Calculated properties

At the hybrid DFT (HSE06) level, Tl2UPuO6 (Fm-3m) shows a calculated direct band gap of 2.76 eV.